Simulation summary

Formula, Space group, System, Method, Remark, E_vac − E_VBM [eV]
EuGeS₃ (001), P1̄, "3 S termination above Eu, from the bulk band edges", r2SCAN+rVV10, -, 3.85
Ag3CuIn4Te8, P-4, "(101) surface, ending in 2 Te over 2 In, from the bulk band edges", DFT-HSE06, -, 5.41
CoC4N6, Pnnm, "(110) surface, ending in N over 2 C, from the bulk band edges", DFT-HSE06, -, 7.74
NiSi64, P-43m, "(100) surface, ending in 8 Si over 8 Si, 8 Si, 8 Si, 8 Si, 8 Si and 8 Si, from the bulk band edges", DFT-HSE06, -, 5.37
AgScSnSe₄ (110), Imma, -, DFT-r2SCAN, -, 5.90
CrPS₃Te, -, "substitutional zinc impurity at the chromium site in a sheet, sublattice concentration 1/6", DFT (LDA), -, 5.60
paracelsian-type SrGa₂Si₂O₈ (102), -, "GaO₂ termination above Ga, from the bulk band edges", DFT-r2SCAN, -, 7.65
Ga₂SbP (101), I4̄2d, "half a layer of Ga termination above Sb, from the bulk band edges", DFT-r2SCAN, -, 4.84
B1 PbSe (210), -, "PbSe termination above PbSe, from the bulk band edges", DFT-HSE06, -, 4.59
C8H16Mn3N6O16, P-1, "(110) surface, ending in half a plane of H over half a plane of H and OH, from the bulk band edges", r2SCAN+U+rVV10, -, 5.05
CuCrSnS₄ (001), Imma, "2 S termination above 2 Sn, from the bulk band edges", DFT-r2SCAN, -, 5.50
BaSrHf₂O₆ (001), I4̄2m, "BaSrO₂ termination above Hf₂O₄, from the bulk band edges", DFT-r2SCAN, -, 4.16
CaRuO4, Pbcn, "(111) surface, ending in half a plane of O over O, half a plane of O and 2 O, from the bulk band edges", DFT-HSE06, -, 7.30
vacancy-ordered double perovskite Rb₂PtI₆ (111), -, "RbI₃ termination above Pt, from the bulk band edges", r2SCAN+rVV10, -, 5.59
Cs2Cu3ZrF12, R-3m, "(0001) surface, ending in 3 F over 3 Cu, from the bulk band edges", DFT-r2SCAN, -, 6.37
Na4GaAl2Si3O12Cl, Cc, (010) surface, DFT-r2SCAN, -, 6.08
stannite Cu₂CoSnSe₄ (001), -, "half a layer of Cu termination above 2 Se, from the bulk band edges", DFT-HSE06, -, 5.42
Mg₃P₂ (011̄1), P3̄m1, -, DFT-r2SCAN, -, 3.97
lanarkite-type Pb₂MoO₅ (001), -, "O termination above Mo, from the bulk band edges", DFT-r2SCAN, -, 7.36
Sr7CaPt2O12, R32, "(10-11) surface, ending in O over 2 Sr, from the bulk band edges", DFT-HSE06, -, 3.71
HgCd4Se5, R3m, "(01-120) surface, ending in HgCd4Se5 over HgCd4Se5, from the bulk band edges", r2SCAN+rVV10, -, 5.78
MgB4, Pnma, "(001) surface, ending in 2 B over MgB2, from the bulk band edges", DFT-HSE06, -, 4.29
Tl₂GeO₃ (100), Cmc2₁, -, DFT-r2SCAN, -, 5.47
Al2SeS2, I41md, (110) surface, DFT-r2SCAN, -, 6.04
Cu₂MgGeTe₄ (110), I4̄2m, "MgGeTe₂ termination above Te, from the bulk band edges", DFT-HSE06, -, 5.46
Gd₄Zr₃O₁₂ (111), P1̄, "O termination above O and O, from the bulk band edges", DFT-r2SCAN, -, 6.41
KAuCl₂ (100), C2/m, thickness t = 12.2 Å, HISS, -, 7.72
C₈H₈BF₂LiN₂O₄ (110), P2₁/m, "H (out of COH) termination above 2 H (out of COH₃), N (out of NF), C, F, C, CH (out of CH₂), CH₂, C, BO (out of BOF) and C, from the bulk band edges", r2SCAN+rVV10, -, 7.56
K₂LiAlP₂ (010), Ibam, "K termination above P, from the bulk band edges", DFT-HSE06, "The ionisation energy lies outside the usual range, so it may be wrong", 2.05
SrGaAlTe₄ (100), P4/nbm, "2 Te termination above SrGaAl, from the bulk band edges", r2SCAN+rVV10, -, 5.67
GeRhTe₃, R3̄, "atomically thin sheet, layer number N = 1", rMS-RPBEl, -, 4.68
Pt2GaAsS2, P21, (100) surface, DFT-r2SCAN, -, 5.68